compound, symmetry, theory, remark, result
Li₂AgHgF₈, P1̄, DFT-r2SCAN, -, net magnetic moment 0.00 μB per formula unit
Zn5SeS4, I-4m2, r²SCAN+rVV10, -, net moment m per formula unit 0.00 μB
MnRuSe₂, P4̄m2, r²SCAN+rVV10, -, magnetic moment 0.00 μB per formula unit
Th2NiC2, I4/mmm, DFT-r2SCAN, -, magnetic moment per formula unit 0.00 μB
V₃Cr₂Rh, P4/mmm, DFT-r2SCAN, -, total magnetic moment 0.2 μB/formula unit
KCaVBr₆, C2/c, r²SCAN+U+rVV10, -, magnetic moment per formula unit 2.00 μB
MnBiO3, Pm-3m, SCAN, another spin order may be lower, net magnetisation 3.79 μB per formula unit
AcS₃, P6₃/m, DFT-r2SCAN, the magnetic order is undecided, magnetic moment 1.0 μB per formula unit
Be2(PO4)F, P1, DFT-r2SCAN, -, total spin moment per formula unit 0.00 μB
KMoCl₆, R3̄, DFT-r2SCAN, another spin order may be lower, net magnetic moment 1.00 μB/formula unit
ScTiCo₂Be₁₈Si₄, I4/mcm, DFT-PBEsol, -, total magnetic moment 0.00 μB per formula unit
Mn₄Pd₃Ni, Fmmm, DFT-HSE06, another spin order may be lower, magnetic moment per formula unit 18.66 μB
Co₂Cl₅, C2/m, r²SCAN+U+rVV10, the magnetic order is undecided, magnetic moment 0.00 μB per formula unit
CaAg2Cl4, Cmmm, r²SCAN+rVV10, -, total magnetic moment per formula unit 0.00 μB
Pb₂FeNbO₆, I4mm, r²SCAN+U, -, net moment 0.00 μB/formula unit
Sr₂MnTeO₆, I4/m, DFT-r2SCAN, not the ground state, magnetic moment per formula unit 5.0 μB
Mg3Ga3Al, Imm2, DFT-r2SCAN, -, magnetic moment per formula unit 0.00 μB
GaAlS₃, P321, r²SCAN+rVV10, -, total spin moment per formula unit 0.00 μB
TiNi₂Pd, P4/mmm, DFT-r2SCAN, -, total magnetic moment per formula unit 0.00 μB
Mn₂Fe₆C, Fm3̄m, DFT-r2SCAN, -, total spin moment per formula unit 2.30 μB
YPt₂Ga, Pnma, DFT-PBE, -, magnetic moment per formula unit 0.00 μB
Sr₂MgWO₆, Fm3̄m, DFT-r2SCAN, -, magnetic moment per formula unit 0.00 μB
SrNi4Al, Cmmm, DFT-r2SCAN, -, magnetic moment 0.00 μB/formula unit
CsRu(PO₄)₂, P3̄c1, DFT-r2SCAN, -, total magnetic moment per formula unit 0.00 μB
Pd₃₃Se₄, P4/mmm, r²SCAN+rVV10, the magnetic order is undecided, total spin moment per formula unit 3.97 μB
NaFeGa₄O₈, Pm, r²SCAN+U, -, magnetic moment 0.00 μB/formula unit
zircon-type ScAsO₄, -, DFT-r2SCAN, -, net moment m per formula unit 0.00 μB
Hf₂OsTe₂, R3̄m, DFT-r2SCAN, -, net magnetic moment 0.00 μB per formula unit
CaIrMnSi₂, I4̄m2, PBEsol+SOC, -, total spin moment 2.49 μB per formula unit
Mn₂FeSn, Ama2, DFT (LDA), another spin order may be lower, net magnetic moment 4.93 μB/formula unit
CaMnCO₅, Cm, PBE+U, another spin order may be lower, total magnetic moment 3.00 μB per formula unit
Ba₂SrTi₂O₇, P4/nmm, DFT-r2SCAN, -, net magnetisation 0.00 μB per formula unit